[rev-vdW-DF2] LaLu₃O₄Bi₄S₈ (space group I4mm): unit cell volume = 859.7 Å³, number of atoms in the cell = 40, volume per atom = 21.49 Å³
[r2SCAN+U] copper ferrite (CuFe₂O₄) (space group Pnma): unit cell volume (28 atoms) = 292.3 Å³
[LAK] tellurium (Te) (space group C2/m): unit cell volume = 210.5 Å³, number of atoms in the cell = 6
[DFT (PBEsol)] 6H-zinc sulfide: unit cell volume = 230.9 Å³, number of atoms in the cell = 12
[hybrid DFT (HSE06)] NiCu₂ (space group P-3m1): unit cell volume = 34.04 Å³, number of formula units Z = 1
[PET-MAD-S 1.6 (machine-learned potential)] Li₂Pd₃SN₈ (space group R-3m): unit cell volume (hexagonal axes) = 441.6 Å³, number of atoms in the cell = 42, volume per atom = 10.51 Å³
[r2SCAN+rVV10] La₃Ni₂Sn₃ (space group Cmcm): unit cell volume = 793.3 Å³, number of atoms in the cell = 32
[PET-OMat-S (machine-learned potential)] AuCuIn₂Te₄ (space group I-42m): unit cell volume = 524.2 Å³, number of formula units Z = 2
[DFT (PBEsol)] Cu₄TiTe₂S₂ (space group Fmm2): unit cell volume = 708.3 Å³, number of formula units Z = 4
[MACE-MPA-0 (machine-learned potential)] Ba₂Lu₂O₅ (space group C2/m): unit cell volume (Z = 2) = 329.9 Å³, volume per atom = 18.33 Å³
[DFT (PBEsol)] InGaSb2 (space group P3m1): unit cell volume = 126.3 Å³, number of formula units Z = 1
[DFT (r2SCAN)] rhodium oxyhydroxide (RhO(OH)) (space group R3m): unit cell volume (hexagonal axes) = 111.5 Å³, number of formula units Z = 3